1. Ge2TeBr2 (space group R-3m), (0001) surface: r2SCAN+rVV10 surface energy per unit area 0.11 J/m²
2. (10$\bar{1}$0) hexagonal U$_{2}$Co$_{3}$Be surface (space group P6$_{3}$/mmc), without spin polarization: GGA-PBEsol surface energy per unit area 2.78 J/m²
3. TiTaO3N (space group P212121), (101) surface: r²SCAN surface energy per unit area 1.34 J/m²
4. (110) triclinic Ca$_{2}$Pb$_{2}$ZrTi$_{3}$O$_{12}$ surface (space group P1): r²SCAN surface energy per unit area 0.99 J/m²
5. (0001) rhombohedral Zr$_{2}$AsTe surface (space group R3m): r²SCAN surface energy per unit area 0.85 J/m²
6. (100) monoclinic Ba$_{5}$Si$_{8}$O$_{21}$ surface (space group C2/c), O-terminated, with Ba beneath: r²SCAN surface energy per unit area 0.79 J/m²
7. Tl2PtCl5Br (space group I4mm), (100) surface, 13.8 Å film: GGA-PBEsol surface energy per unit area 0.09 J/m²
8. (10$\bar{1}$0) hexagonal BaTaS$_{3}$ surface (space group P6$_{3}$/mmc), BaS-terminated, with 2 S beneath: r²SCAN surface energy per unit area 0.29 J/m²
9. (001) monoclinic Ca$_{4}$MgRh surface (space group C2/c), Ca-terminated, with Ca and MgRh beneath: r²SCAN surface energy per unit area 0.73 J/m²
10. La4B4Br5 (space group C2/m), (001) surface, ending in half a plane of Br over Br and La: r2SCAN+rVV10 surface energy per unit area 0.27 J/m²
11. (130) orthorhombic Ca$_{2}$HfO$_{4}$ surface (space group Pbam): r²SCAN surface energy per unit area 1.31 J/m²
12. ScCoC2 (space group P4/nmm), (211) surface, no spin: r²SCAN surface energy per unit area 2.06 J/m²